nickel arsenic sulfide [Pca2₁, orthorhombic]; PBE; conventional cell volume (Z = 4): 185.5 Å³
Ba3Mg3AsP2H3 [R3]; BLYP; conventional cell volume (hexagonal axes): 842.5 Å³; number of formula units Z: 3
SnNaSb [P6₃mc, hexagonal]; PET-MAD-S 1.6 (machine-learned potential); cell volume V: 187.6 Å³; number of atoms in the cell: 6; volume per atom: 31.27 Å³
CdAgCu [Imma]; MACE-MPA-0 (machine-learned potential); cell volume (Z = 4): 210.4 Å³
NiPd2Cd4 [I4/mmm]; PET-OMat-S (machine-learned potential); cell volume V: 246.6 Å³; number of atoms in the cell: 14; volume per atom: 17.61 Å³
Al₇Ru₅Mo [P4/nmm, tetragonal]; r2SCAN; cell volume V: 357.2 Å³; number of formula units Z: 2; volume per atom: 13.74 Å³
C₁₀H₁₂BrNO₃S [P2₁, monoclinic]; r²SCAN+rVV10; unit cell volume (56 atoms): 563.9 Å³
Rb₃CsO₂ [R-3m, rhombohedral]; HSE06; unit cell volume (hexagonal axes): 1139 Å³; number of formula units Z: 6
AuNb₃ [Pm-3n, cubic]; PBEsol; unit cell volume (Z = 2): 138.5 Å³; volume per atom: 17.31 Å³
NbTiN [P4/nmm, tetragonal]; r²SCAN+D3(BJ); cell volume V (Z = 2): 75.50 Å³; volume per atom: 12.58 Å³
HgRa₂SeO₆ [Fm-3m, cubic]; PBEsol; volume of the conventional unit cell (Z = 4): 580.9 Å³
CdTaTi₂ [Fm-3m, cubic]; LAK; volume of the conventional unit cell: 297.7 Å³; number of formula units Z: 4
AlCdZr₂ [P4/mmm, tetragonal]; SOGGA; cell volume (4 atoms): 78.07 Å³; volume per atom: 19.52 Å³
rock-salt niobium carbide [Fm-3m, cubic]; r2SCAN; conventional cell volume (8 atoms): 89.72 Å³; volume per atom: 11.22 Å³
SnCu₃BiS₄ [P1, triclinic]; r²SCAN+rVV10; unit cell volume (Z = 8): 1498 Å³; volume per atom: 20.80 Å³
MnRb₄F₆ [P4/mmm, tetragonal]; r²SCAN+U; volume of the unit cell: 433.8 Å³; number of formula units Z: 2
thortveitite (scandium disilicate); HSE06; unit cell volume: 252.7 Å³; number of atoms in the cell: 22
Au₂CuTl₃Cl₉ [P-3m1, trigonal]; r²SCAN+rVV10; unit-cell volume: 361.8 Å³; number of atoms in the cell: 15
vysotskite (PdS) [P42/m]; HSE06; cell volume (16 atoms): 275.5 Å³
HgAg₂SiSe₃Te [Cm, monoclinic]; HSE06; volume of the unit cell: 437.7 Å³; number of atoms in the cell: 16
platinum; N12; unit cell volume: 60.69 Å³; number of atoms in the cell: 4
MoV₂O₇ [P2₁, monoclinic]; HSE06+D3; unit-cell volume: 413.2 Å³; number of atoms in the cell: 40; volume per atom: 10.33 Å³
AlGa₂In₂Sb₅ [Imm2, orthorhombic]; r²SCAN+D3(BJ)-ATM; unit cell volume: 619.4 Å³; number of formula units Z: 2; volume per atom: 30.97 Å³
CdLi₃ [Fm-3m, cubic]; MACE-MPA-0 (machine-learned potential); cell volume V: 298.6 Å³; number of formula units Z: 4
NiPdPtCo₃ [Pmm2, orthorhombic]; EAM (force field); volume of the unit cell: 73.94 Å³; number of formula units Z: 1
Cs3Bi3S3TeSe2 [Cm]; r2SCAN; cell volume (Z = 2): 807.2 Å³
wurtzite SiGe; WC; unit cell volume: 86.47 Å³; number of formula units Z: 2
H₃IO₂ [P-1, triclinic]; r²SCAN+D4; volume of the unit cell (Z = 2): 164.9 Å³
MnOF₃ [P4₂/mnm, tetragonal]; r²SCAN+rVV10; volume of the conventional unit cell (20 atoms): 225.2 Å³
zinc orthotellurate [R-3, rhombohedral]; PBE; conventional cell volume (hexagonal axes, Z = 6): 706.8 Å³
lanthanum ditelluride [C2/m, monoclinic]; r2SCAN; unit cell volume: 448.9 Å³; number of atoms in the cell: 12
YNiAl4Sn2 [R-3m]; PET-OMat-S (machine-learned potential); conventional cell volume (hexagonal axes): 511.6 Å³; number of atoms in the cell: 24